In3CrF6 (indium chromium fluoride) [P4/mnc, #128] by r²SCAN+U → conduction-band density-of-states effective mass 0.47 m_0, 300 K effective density of conduction-band states NC 8.2e+18 cm^-3, E(next same-spin CB) − E(lowest CB) 0.11 eV, hole effective mass mh* 2.0 m_0, m*_DOS,h 2.1 m_0, Nv at 300 K 7.8e+19 cm^-3
Na2H4Te2O7 [P-1, #2] by r2SCAN → conduction-band density-of-states effective mass 3.9 m_0, 300 K effective density of conduction-band states NC 2e+20 cm^-3, E_CB2 − E_CB1 0.10 eV, hole effective mass mh* 4.9 m_0, m*_DOS,h 7.1 m_0, Nv at 300 K 4.7e+20 cm^-3
K3(O2)2Cl [Immm, #71] by r2SCAN → conduction-band density-of-states effective mass 8.5 m_0, 300 K effective density of conduction-band states NC 6.2e+20 cm^-3, E(next same-spin CB) − E(lowest CB) 0.00 eV, separation between the spin-up and spin-down conduction band minima 3.35 eV, hole effective mass mh* 7.3 m_0, m*_DOS,h 4.7 m_0
Ga(SO4)F [C2/c, #15] by r2SCAN → conduction-band density-of-states effective mass 0.51 m_0, 300 K effective density of conduction-band states NC 9.2e+18 cm^-3, E_CB2 − E_CB1 3.23 eV, hole effective mass mh* 2.5 m_0, m*_DOS,h 2.8 m_0, Nv at 300 K 1.2e+20 cm^-3
Ca2GeAs2 [Cmc2_1, #36] by r2SCAN → conduction-band density-of-states effective mass 0.96 m_0, 300 K effective density of conduction-band states NC 2.3e+19 cm^-3, E_CB2 − E_CB1 0.00 eV, hole effective mass mh* 0.29 m_0, m*_DOS,h 0.50 m_0, Nv at 300 K 8.9e+18 cm^-3
Na2PdP2O7 [C2/c] by r2SCAN → conduction-band density-of-states effective mass 8.5 m_0, 300 K effective density of conduction-band states NC 6.3e+20 cm^-3, E_CB2 − E_CB1 0.22 eV, hole effective mass mh* 6.5 m_0, m*_DOS,h 13 m_0, Nv at 300 K 1.2e+21 cm^-3
TlV2O4(IO3)3 [Ima2, #46] by r2SCAN → conduction-band density-of-states effective mass 4.0 m_0, 300 K effective density of conduction-band states NC 2e+20 cm^-3, E_CB2 − E_CB1 0.02 eV, hole effective mass mh* 2.0 m_0, m*_DOS,h 4.1 m_0, Nv at 300 K 2.1e+20 cm^-3
KCu2Sc3Se6 (potassium copper scandium selenide) [C2/m, #12] by r2SCAN → conduction-band density-of-states effective mass 2.3 m_0, 300 K effective density of conduction-band states NC 8.9e+19 cm^-3, E_CB2 − E_CB1 0.41 eV, hole effective mass mh* 0.48 m_0, m*_DOS,h 0.67 m_0, Nv at 300 K 1.4e+19 cm^-3
Cs2Sc2USe6 (cesium scandium uranium selenide) [C2/m, #12] by r²SCAN+rVV10 → conduction-band density-of-states effective mass 10 m_0, 300 K effective density of conduction-band states NC 8.1e+20 cm^-3, E(next same-spin CB) − E(lowest CB) 0.15 eV, hole effective mass mh* 6.3 m_0, m*_DOS,h 5.1 m_0, Nv at 300 K 2.9e+20 cm^-3
CsH3 [Cmcm] by r2SCAN → conduction-band density-of-states effective mass 1.8 m_0, 300 K effective density of conduction-band states NC 6.1e+19 cm^-3, E_CB2 − E_CB1 0.00 eV, hole effective mass mh* 1.8 m_0, m*_DOS,h 5.5 m_0, Nv at 300 K 3.2e+20 cm^-3
Y2CuInSe4 (yttrium copper indium selenide) [Cmcm, #63] by r²SCAN+rVV10 → conduction-band density-of-states effective mass 0.98 m_0, 300 K effective density of conduction-band states NC 2.4e+19 cm^-3, E_CB2 − E_CB1 0.00 eV, hole effective mass mh* 0.57 m_0, m*_DOS,h 0.60 m_0, Nv at 300 K 1.2e+19 cm^-3
BaAl2H8 [R-3m] by r2SCAN → conduction-band density-of-states effective mass 0.57 m_0, 300 K effective density of conduction-band states NC 1.1e+19 cm^-3, E_CB2 − E_CB1 0.64 eV, hole effective mass mh* 1.3 m_0, m*_DOS,h 5.3 m_0, Nv at 300 K 3.1e+20 cm^-3
LaZn3P3 (lanthanum zinc phosphide) [P6_3/m, #176] by r2SCAN → conduction-band density-of-states effective mass 1.1 m_0, 300 K effective density of conduction-band states NC 3e+19 cm^-3, E_CB2 − E_CB1 0.18 eV, hole effective mass mh* 0.32 m_0, m*_DOS,h 0.38 m_0, Nv at 300 K 5.9e+18 cm^-3
Li2AgRhCl6 [R3] by r2SCAN → conduction-band density-of-states effective mass 6.9 m_0, 300 K effective density of conduction-band states NC 4.5e+20 cm^-3, E_CB2 − E_CB1 0.19 eV, hole effective mass mh* 6.4 m_0, m*_DOS,h 17 m_0, Nv at 300 K 1.7e+21 cm^-3
C20H25NO5 [P1, #1] by r²SCAN+rVV10 → conduction-band density-of-states effective mass 8.1 m_0, 300 K effective density of conduction-band states NC 5.7e+20 cm^-3, E_CB2 − E_CB1 0.20 eV, hole effective mass mh* 13 m_0, m*_DOS,h 9.9 m_0, Nv at 300 K 7.8e+20 cm^-3
KLiMnSe2 (potassium lithium manganese selenide) [I-4m2, #119] by r2SCAN → conduction-band density-of-states effective mass 1.5 m_0, 300 K effective density of conduction-band states NC 4.6e+19 cm^-3, E(next same-spin CB) − E(lowest CB) 0.10 eV, hole effective mass mh* 1.0 m_0, m*_DOS,h 1.1 m_0, Nv at 300 K 2.7e+19 cm^-3